orthorhombic rubidium manganese sulfide (Rb2MnS2) (Ibam)
functional: DFT-PBE
unit cell volume: 592.6 Å³
number of formula units Z: 4

orthorhombic HfTiMn intermetallic (Imma)
functional: DFT-r2SCAN
unit cell volume: 211.3 Å³
number of formula units Z: 4

tetragonal zirconium niobium nickel silicide (ZrNbNi2Si4) (P4mm)
functional: PET-OMat-S (machine-learned potential)
unit cell volume: 116.6 Å³
number of formula units Z: 1

3C-Ag
functional: LAK
unit cell volume: 77.22 Å³
number of atoms in the cell: 4

orthorhombic Al4GaNP4 (Imm2)
functional: DFT-PBEsol
unit cell volume (20 atoms): 362.8 Å³

tetragonal LuSbO4 (I41/amd)
functional: MS-PBEl
unit cell volume (24 atoms): 348.2 Å³

orthorhombic InAl5Sb2As4 (Pmm2)
functional: SevenNet-l3i5 (machine-learned potential)
unit cell volume: 321.4 Å³
number of atoms in the cell: 12

tetragonal cesium silver zinc telluride (CsAgZnTe2) (I-4m2)
functional: PET-OMat-S+D3(BJ) (machine-learned potential)
unit cell volume (Z = 2): 309.1 Å³

trigonal PdSn2Bi intermetallic (P-3m1)
functional: DFT-r2SCAN
unit cell volume: 207.0 Å³
number of atoms in the cell: 8
volume per atom: 25.88 Å³

BaSrSi3 (Amm2)
functional: DFT-PBEsol
unit cell volume: 504.4 Å³
number of atoms in the cell: 20

tetragonal Co3GaAl2 intermetallic (P4/mmm)
functional: rSCAN
unit cell volume: 67.73 Å³
number of atoms in the cell: 6

orthorhombic ordered Hf0.2Ti0.2Zr0.6N (Imm2)
functional: revPBE
unit cell volume (20 atoms): 235.7 Å³

tetragonal rubidium indium scandium selenide (Rb2InScSe4) (I-42m)
functional: DFT (LDA)
unit cell volume (Z = 2): 442.7 Å³

half-Heusler ScPdSb (F-43m)
functional: WC
unit cell volume: 250.1 Å³
number of formula units Z: 4

monoclinic lithium cobalt titanium oxide (Li2CoTiO4) (P2/m)
functional: rigid-ion Morse (force field)
unit cell volume (Z = 1): 74.69 Å³

orthorhombic barium yttrium zinc oxide (BaY2ZnO5) (Pnma)
functional: r2SCAN+D4
unit cell volume: 494.3 Å³
number of formula units Z: 4